First-principles data

monoclinic AgAl2O3I (Cm) by MGGAC => calculated band gap 0.23 eV
ScBP2 (I-42d) by DFT-HSE06 => calculated band gap 0.00 eV
orthorhombic EuCd (Pnma) by DFT-PBEsol => calculated band gap 0.00 eV
hexagonal La3CuGeSe7 (P63), r2SCAN+rVV10 optimized structure by DD-r2SCANH with spin-orbit coupling => calculated band gap 2.17 eV [experiment: band gap = 2.0 eV (hexagonal, approximate value)]
SrCaF5 (P4/mmm) by DFT-HSE06 => calculated band gap 0.88 eV
cubic stannic sulfide (Fd-3m) by RS-DDH => calculated band gap 2.32 eV [experiment: SnS2 (CdI2 type, berndtite, P-3m1): band gap = 2.2 eV]
CdBe3STe3 (R3m) by B1WC => calculated band gap 2.48 eV
tetragonal CsRb3Ca4As2Sb2 (I4mm) by DFT-HSE06 => calculated band gap 2.08 eV